| Crystal | Symmetry | Functional | Absorption of a small sphere in water (400 to 700 nm) [μm²/μm³] | Absorption of a small sphere in water (700 to 1350 nm) [μm²/μm³] |
|---|---|---|---|---|
| Ge4Ir3Ni | Pm, No. 6 | r²SCAN | 12 | 4.9 |